First-principles data

Pt₃MnO₆ [Cmmm]; r2SCAN+U; E_hull: 0.0 meV/atom; crystal density: 10.69 g/cm3; formation energy with SOC: -1.050 eV atom⁻¹
gurimite (V₂Ba₃O₈), mobile holes (h⁺); HSE06 with spin–orbit coupling; absolute Seebeck coefficient S(T = 600 K) at doping level N = 1e+18 cm⁻³: 806 μV/K; absolute Seebeck coefficient S(T = 600 K) at doping level N = 1e+19 cm⁻³: 607 μV/K; absolute Seebeck coefficient S(T = 600 K) at doping level N = 1e+20 cm⁻³: 410 μV/K; absolute Seebeck coefficient S(T = 600 K) at doping level N = 1e+21 cm⁻³: 220 μV/K
MgRhIr2B [P4/mmm]; DFT-r2SCAN; electric field gradient (EFG) Vzz at magnesium nuclei: -0.33 ×10²¹ V/m²; η of the EFG at Mg: 0.00; Mg quadrupolar coupling constant CQ (absolute value): 1.57 MHz; Mg NQR frequency ν_NQR (highest line): 0.472 MHz; η of the EFG at Rh: 0.00
BiAgSCl₂ [Cmcm], n-type conduction; HSE06 with spin–orbit coupling; absolute Seebeck coefficient S(T = 900 K) at doping level N = 1e+18 cm⁻³: -629 μV/K; absolute Seebeck coefficient S(T = 900 K) at doping level N = 1e+19 cm⁻³: -431 μV/K; absolute Seebeck coefficient S(T = 900 K) at doping level N = 1e+20 cm⁻³: -237 μV/K; absolute Seebeck coefficient S(T = 900 K) at doping level N = 1e+21 cm⁻³: -75 μV/K
LiBH₃ [P2₁/c]; r2SCAN+rVV10; mean atomic volume: 7.3 Å³/atom
FeAs₄F₁₈ [P2₁/c]; r2SCAN+U+rVV10; cv at 298 K: 0.649 J g⁻¹ K⁻¹
Nb5S2 [I4/mmm]; r2SCAN+rVV10; interband ε2 at 3 eV: 16; interband ε2 at 5 eV: 13
In₈Ni₆Mg [R3̄]; DFT-r2SCAN; resistivity–mean free path product along the worst axis: 18.5 ×10⁻¹⁶ Ω m²